Mg2 N3 Ta1 (Cc, #9); r2SCAN+rVV10; net magnetic moment: 0.00 μB per formula unit
Ni3O4 (Cmmm); r²SCAN; magnetic moment per formula unit: 0.00 μB
ZrFe4Ga4Al4 (I4/mmm); r²SCAN; magnetic moment per formula unit: 6.94 μB
Bi1 S6 Ta3 (P6₃22, #182); HSE; total magnetization per formula unit: 0.00 μB